Crystal  Symmetry  Functional  Remark  Result
La3ScGe3  P2_1/c, No. 14  r²SCAN  -  total spin moment 0.00 μB/formula unit
potassium ferrite  I-42d, No. 122  r2SCAN+U+rVV10  -  net magnetic moment 0.00 μB per formula unit
CsRb2Fe3F9  P63/mmc  r²SCAN  -  magnetic moment 0.00 μB per formula unit
Fe2PtPd  Cmmm, No. 65  PBEsol+SOC  -  magnetic moment per formula unit 6.39 μB
LiCrGe2O6  C2/c  HSE12  -  total magnetic moment 3.0 μB per formula unit
KMoO3  Pm-3m, No. 221  PBE  -  total magnetic moment 0.00 μB/formula unit
beta-BaZn2As2  I4/mmm  r2SCAN+rVV10  -  total spin moment per formula unit 0.00 μB
NiPtAu2  P4mm, No. 99  r²SCAN  -  total magnetic moment 0.00 μB per formula unit
Li2VBr4  Cmmm, No. 65  r2SCAN+U+rVV10  -  magnetic moment 0.00 μB/formula unit
Fe2Co2Al  R-3m  PBEsol  -  magnetic moment per formula unit 7.39 μB
RbTlSe  C2/m, No. 12  r2SCAN+rVV10  -  total spin moment per formula unit 0.00 μB
MnPtS2  P-3m1, No. 164  SCAN  not the ground state  magnetic moment 0.00 μB per formula unit
CaSiP2  P4_12_12, No. 92  r²SCAN  -  magnetic moment 0.00 μB per formula unit
Rh2HfSi  Cmcm, No. 63  r²SCAN  -  total magnetic moment per formula unit 0.00 μB
MgVO3  Cmcm, No. 63  r²SCAN  the magnetic order is undecided  total magnetic moment 1.0 μB per formula unit
Fe5Co4Si3  P3m1  r²SCAN  -  total spin moment 16.02 μB per formula unit
Ba4CaCu2V4F28  C2  r2SCAN+U  -  total spin moment per formula unit 4.00 μB
TiCrNiAl  F-43m, No. 216  PBEsol+SOC  another spin order may be lower  net moment 1.69 μB/formula unit
ScSb15Br48  Cm, No. 8  HSE06+D3  -  total spin moment per formula unit 0.00 μB
HoYO2(O2)  Cm, No. 8  r²SCAN  4f moments left out  total magnetic moment per formula unit 0.00 μB
Tm3Au3Sb4  I-43d, No. 220  r²SCAN  4f moments left out  net moment 0.00 μB/formula unit
Cu3Mn  Pmmm, No. 47  PBEsol  -  total spin moment 0.00 μB/formula unit
Ni3Pd4Zn  P4/mmm, No. 123  r²SCAN  the magnetic order is undecided  total spin moment 0.00 μB per formula unit
cubic NpPd3  -  r²SCAN  -  total magnetic moment 0.00 μB/formula unit
WRh2Zn  Fm-3m, No. 225  r²SCAN  -  magnetic moment 1.01 μB/formula unit
Fr2CuCl5  P4/mmm  PBEsol  another spin order may be lower  magnetic moment 0.73 μB/formula unit
Ba2EuNbO6  Fm-3m  r²SCAN  -  magnetic moment per formula unit 6.0 μB
GdGa3B4O12  R32, No. 155  PBE+U  -  magnetic moment per formula unit 7.0 μB
Ta2Se  P4/ncc, No. 130  r2SCAN+D4  -  total magnetic moment 0.00 μB/formula unit
MnVN2Br2  P-6m2, No. 187  PBEsol  another spin order may be lower  magnetic moment 5.40 μB/formula unit
CrIr2O7  P21/c  r2SCAN+rVV10  the magnetic order is undecided  net moment 0.00 μB/formula unit
MgSc2S3  I4/mmm, No. 139  r²SCAN  -  total magnetic moment per formula unit 0.00 μB